{"formula": "monoclinic Cl2 F3 Pu2", "sg": "C2/m, #12", "xc": "r2SCAN", "nearest neighbours (Pu–F) [Å]": 2.42, "nearest neighbours (Pu–Cl) [Å]": 2.92}
{"formula": "monoclinic Gd4 N2 S2 Se1", "sg": "C2/m, #12", "xc": "r²SCAN shifted to the HSE06 gap", "calculated onset above band gap [eV]": 0.94, "onset of direct absorption at 10 per μm [eV]": 3.42, "direct absorption at 589 nm [per μm]": 0.00, "efficiency of an ideal solar cell 0.5 μm thick by direct absorption [%]": 6.1}
{"formula": "orthorhombic Hg1 Se2 Zn1", "sg": "Pna21, #33", "case": "Pm substitutional on Hg", "xc": "HSE06", "remark": "4f levels left out", "transition level above valence band (+1/0) [eV]": 1.07, "transition level below conduction band (+1/0) [eV]": 0.00}
{"formula": "PdCoO2 delafossite", "case": "-0.8% isotropic strain within the (10-10) plane", "xc": "LDA", "density of states within about 0.2 eV of the Fermi level [states/eV per atom]": 0.181, "mean Fermi velocity [10⁵ m/s]": 4.795}